Formula & Space group & Theory & Result \\
\hline
SnSiF6 & C2/c & r2SCAN & root-mean-square displacement of Sn along one axis at 0 K 0.044 Å; root-mean-square displacement of Si along one axis at 0 K 0.045 Å; root-mean-square displacement of F along one axis at 0 K 0.066 Å \\
Na4Ga3Ge3O12(BH4) sodalite & - & r2SCAN & root-mean-square displacement of Na along one axis at 0 K 0.068 Å; root-mean-square displacement of Ga along one axis at 0 K 0.040 Å; root-mean-square displacement of Ge along one axis at 0 K 0.038 Å; root-mean-square displacement of H along one axis at 0 K 0.169 Å; root-mean-square displacement of B along one axis at 0 K 0.083 Å; root-mean-square displacement of O along one axis at 0 K 0.062 Å \\
BaS2 & C2/c & r2SCAN+rVV10 & root-mean-square displacement of Ba along one axis at 0 K 0.042 Å; root-mean-square displacement of S along one axis at 0 K 0.059 Å \\
HgIn4Te3 & P2/c & r2SCAN+rVV10 & root-mean-square displacement of Hg along one axis at 0 K 0.043 Å; root-mean-square displacement of In along one axis at 0 K 0.049 Å; root-mean-square displacement of Te along one axis at 0 K 0.043 Å \\